Computed values

Task: estimate the r²SCAN result for CsCdP₃O₉ [Pnma, orthorhombic] (absolute temperature 300 K).
Answer: v_median of heat-carrying phonons 2.1 km s⁻¹